Simulation summary

[DFT (r2SCAN)] arsenopyrite-type RuSbTe [#14], neutral Te vacancy, Te-rich: change in total magnetization = 0.0 μB
[r2SCAN+rVV10] Br₈CsCu₂V [#12]: magnetization M = 0.00 μB/atom
[DFT (r2SCAN)] BaCuF₇Mg [#14]: elastic modulus c46 = -8.0 GPa
[DFT (r2SCAN)] As₁₂Co₄Sr [#204]: formation energy per atom = -0.35 eV/atom
[DFT (r2SCAN)] GeNi₆Se₂ [#107]: N_3d(E_F) of Ni in states/(eV·Ni atom) = 0.49, N_4s(E_F) of Ge in states/(eV·Ge atom) = 0.011, N_4p(E_F) of Ge in states/(eV·Ge atom) = 0.18, N_4p(E_F) of Se in states/(eV·Se atom) = 0.32
[DFT (r2SCAN)] YLuPSbO8 [I-4m2]: lowest zone-center optical phonon frequency (negative if imaginary) = 87.40 cm⁻¹, average high-frequency dielectric constant = 3.408, polarization-averaged long-wavelength refractive index = 1.846
[hybrid DFT (HSE06)] HfO₁₂P₃Ta [#161]: calculated E_gap = 5.54 eV
[PET-OMat-S (machine-learned potential)] CuIrS₂ [#11]: formation energy per atom = -0.29 eV/atom
[r2SCAN+rVV10] ZnO(101̄0) (P6₃mc) with a KAlF₄(001) (P4/mbm) overlayer: W_sep = 0.414 J m⁻², minimum atom–atom distance between film and substrate = 2.52 Å, interfacial dipole shift = -1.43 eV
[DFT (r2SCAN)] Co₆₁P₂₁Ta₁₈ glass (remark: a learned potential made the glass): c_v (harmonic, 500 K) = 0.320 J/g·K, c_v (harmonic, 600 K) = 0.323 J/g·K
[hybrid DFT (HSE06)] CaCu₂GeSe₄ [#82]: average volume per atom = 24.9 Å³/atom
[r2SCAN+U] PbNi2HfO6 [R3]: formation energy per atom = -1.94 eV/atom
[r2SCAN+rVV10] SrZnO₂(001) (Pnma) with an YB₆(111) (Pm3̄m) overlayer (remark: this method failed a lab check: work of separation): W_sep = 1.43 J m⁻²
[hybrid DFT (HSE06)] Br₄Cl₃SeY₃ [#156]: calculated E_gap = 4.22 eV
[r2SCAN+U] CuFO₃V [#2]: θ_CW = -6.1 K
[DFT (r2SCAN)] Ag₃Ca₄Si [#166]: elastic modulus c11 = 81.4 GPa, elastic modulus c12 = 28.3 GPa, elastic modulus c13 = 22.6 GPa, elastic modulus c33 = 80.5 GPa, elastic modulus c44 = 21.5 GPa, elastic modulus c14 = -5.1 GPa
[r2SCAN+rVV10 with HSE06 band edges] SnO₂(100) (P4₂/mnm)/AlInP₂(112) (P4̄m2) [zincblende (110)] heterojunction: band offset VBM(SnO₂) − VBM(AlInP₂) = -2.84 eV, band offset CBM(SnO₂) − CBM(AlInP₂) = -2.18 eV
[DFT (r2SCAN)] Al₃Cu [#62]: Bader volume averaged over Cu sites = 25.8 Å³, Bader volume averaged over Al sites = 11.6 Å³
[r2SCAN with HSE06 band edges] Y3ScO6 [R-3], Sc vacancy, site 3b at 0 0 0.5: free-to-bound emission linewidth at 300 K (electron capture in charge state -2) = 0.63 eV
[DFT (r2SCAN)] Rh₃Zr₇ [#186]: calculated E_gap = 0.00 eV
[DFT (r2SCAN)] Na₂O₆OsRb₂ [#12]: average volume per atom = 16.3 Å³/atom
[r2SCAN+rVV10] GaLaMgTe₄ [#23]: formation energy per atom = -1.04 eV/atom
[DFT (r2SCAN)] AlFeTa₄ [#124]: bulk modulus = 193 GPa
[r2SCAN+rVV10 shifted to the HSE06 gap] ordered Ba₀.₅Ca₀.₅Te [#166]: calculated absorption onset energy minus bandgap = 0.79 eV, direct absorption onset at α = 10 μm⁻¹ = 3.09 eV, 589 nm absorption coefficient due to k-conserving transitions = 0.00 per μm, ideal solar cell efficiency for a 0.5 μm thick absorber with direct absorption only = 3.6 %
[hybrid DFT (HSE06)] CaMnO₃ (calcium manganite) [#63]: largest absolute integrated magnetization in any Mn atomic sphere = 2.56 μB [expt.: CaMnO3 (perovskite, Pnma): ordered moment = 2.7 μB (for Mn, 97% of Mn as Mn4+)]
[DFT (r2SCAN)] AsCuZr₂ [#38]: σ_abs/V for a small spherical nanoparticle in water at λ = 400–700 nm = 13 μm²/μm³, σ_abs/V for a small spherical nanoparticle in water at λ = 700–1350 nm = 6.6 μm²/μm³
[DFT (r2SCAN)] CeGaPt₂Si [#129]: resistivity × MFP, worst axis = 34.7 ×10⁻¹⁶ Ω m²
[evGW0@PBEsol] Na2H4InO4Br [P4/nmm], on the lattice of Na2H4InO4Cl: calculated smallest valence-to-conduction band gap at the same k-point = 6.147 eV
[DFT (r2SCAN)] La3TiAl2O9 [P-3m1], at 12 GPa: magnetization M = 0.07 μB/atom
[r2SCAN+rVV10] Ag2Se [P212121]: ρ = 8.31 g/cm^3, formation energy with respect to competing phases = -68 meV atom⁻¹, cohesive energy E_c = 3.14 eV/atom, total DOS at the Fermi energy = 0.02 per eV per atom [expt.: density = 8.2 g/cm³ (orthorhombic), cohesive energy = 2.91 eV per atom (heats of formation)]
[DFT (r2SCAN)] Au₃Sb [#63]: R(450 nm) = 61 %, R(550 nm) = 63 %, R(633 nm) = 68 %, R(650 nm) = 70 %
[r2SCAN+rVV10] AgTeY₂ [#63] (remark: metallic, and in good metals electrons carry most of the heat): B/G = 2.27, v_l = 4.12 km s⁻¹, shear-wave speed c_s = 2.17 km s⁻¹, average acoustic velocity = 2.42 km s⁻¹, Debye temp. = 241 K, minimum lattice thermal conductivity = 0.52 W/(m·K)